| Compound | Symmetry | Method | Cell volume V (18 atoms) [Å³] |
|---|---|---|---|
| Ti4As5 | I4/m | PBEsol | 320.9 |